Q: What does r2SCAN give for W17FeSi36 in P4/mmm?
A: The density is 9.65 g/cm³, the energy above competing phases is 23 meV/atom, the cohesive energy is 5.99 eV/atom and the states at Fermi level is 0.07 per eV per atom.

Q: What does r2SCAN+rVV10 give for La3SnS6 in Cmc21?
A: The density is 4.56 g/cm³.

Task: estimate the r2SCAN+rVV10 result for MgSnAsP in Cc.
Answer: density 3.97 g/cm³, energy above competing phases 2 meV/atom and cohesive energy 3.37 eV/atom

Task: estimate the r2SCAN+U result for Y2FeGaO6 in P21/c.
Answer: density 5.94 g/cm³ and energy above competing phases 25 meV/atom

Task: estimate the r2SCAN result for Sr2InTaO6 in I4/m.
Answer: density 7.01 g/cm³

Q: What does r2SCAN+rVV10 give for silicon aluminum oxynitride glass (Al/(Si+Al) = 0.22, N/(N+O) = 0.68) (remark: a learned potential made the glass)?
A: The density is 2.93 g/cm³.

Q: What does r2SCAN give for RbGe3As3 in Pnma?
A: The density is 4.49 g/cm³, the energy above competing phases is -9 meV/atom and the cohesive energy is 3.25 eV/atom.

Task: estimate the r2SCAN result for SnZn2SeS2 in C2/m.
Answer: density 4.811 g/cm³, mean distance to the nearest neighbour 2.466 Å, lattice constant a 13.13 Å, lattice constant b 7.109 Å, lattice constant c 5.807 Å and β of the conventional cell 91.04 °

Task: estimate the r2SCAN result for SmPd4Au4 in I4/mmm.
Answer: density 14.52 g/cm³, energy above competing phases 30 meV/atom and states at Fermi level 0.30 per eV per atom

Q: What does r2SCAN give for Y2Fe2CoIr in C2/m?
A: The density is 8.90 g/cm³, the energy above competing phases is 115 meV/atom, the cohesive energy is 5.25 eV/atom and the states at Fermi level is 0.49 per eV per atom.

Task: estimate the r2SCAN result for Hg2Ir2O7 in Fd-3m.
Answer: density 11.20 g/cm³, energy above competing phases -40 meV/atom, cohesive energy 3.89 eV/atom and states at Fermi level 0.45 per eV per atom

Task: estimate the r2SCAN+rVV10 result for Mn2RhS6 in C2/m.
Answer: density 4.12 g/cm³

Q: What does r2SCAN give for V2FeGa in Ama2?
A: The density is 7.35 g/cm³.

Task: estimate the r2SCAN+rVV10 result for silicon aluminum zirconium oxynitride glass (Al/(Si+Al+Zr) = 0.21, Zr/(Si+Al+Zr) = 0.12, N/(N+O) = 0.64) (remark: a learned potential made the glass).
Answer: density 3.304 g/cm³, Young's modulus 180.610 GPa, mean coordination of the cations 4.254, mean bond length 1.816 Å and formation energy -1.814 eV/atom